DFT results

cubic CdSe (110) with a ZrSi2 (010) overlayer was studied in r2SCAN+rVV10, where its shortest distance across equals 2.62 Å and its interface dipole equals -1.26 eV.
Within r2SCAN+rVV10, Fm-3m Ag(111) on F-43m TmNiSb(110) is found to have a shortest distance across of 2.64 Å and an interface dipole of 0.724 eV.
R-3c Ti2O3(01-12) on Pmc21 AlGaN2(100) [wurtzite (11-20)] was studied in r2SCAN+rVV10, where its shortest distance across equals 1.79 Å and its interface dipole equals -0.535 eV.
Fd-3m SrPd2(100) on R-3m NaLuS2(10-14) was studied in r2SCAN+rVV10, where its shortest distance across equals 2.48 Å and its interface dipole equals 0.709 eV.
Within r2SCAN+rVV10, rhombohedral LaAlO3 (11-20) with a Nb3Au (110) overlayer is found to have a shortest distance across of 2.04 Å and an interface dipole of 0.90 eV.
Within r2SCAN+rVV10, KZnF3 (110) with a HfRu (110) overlayer is found to have a shortest distance across of 1.99 Å and an interface dipole of -1.15 eV.
Within r2SCAN+rVV10, Fe2O3 (0001) with a LaNi2 (111) overlayer is found to have a shortest distance across of 2.25 Å and an interface dipole of -0.111 eV.
P63/mmc Cr2AlC(0001) on P3121 AlPO4(0001) was studied in r2SCAN+rVV10, where its shortest distance across equals 2.02 Å and its interface dipole equals -0.72 eV.